- Cu2 O4 Sc1 Y1 (P-3m1, no. 164), (0001)-plane biaxial strain: -3.6%: SevenNet-l3i5 (machine-learned potential) energy relative to the unstrained structure 20.40 meV per atom, mean in-plane stress (negative in compression) -6.650 GPa
- Co4 Fe5 Pt1 (P4/mmm, no. 123), +3.6% axial strain in the [001] direction: PET-OMat-S (machine-learned potential) energy relative to the unstrained structure 5.246 meV per atom, uniaxial tensile stress (negative in compression) 4.006 GPa